Simulation summary

Sn<sub>3</sub>Ge<sub>8</sub>Si (P3m1)
functional: optB88-vdW
unit cell volume: 323.2 Å³
number of atoms in the cell: 12

ZnIBr2 (P1)
functional: r²SCAN+rVV10
unit cell volume (8 atoms): 263.4 Å³
volume per atom: 32.92 Å³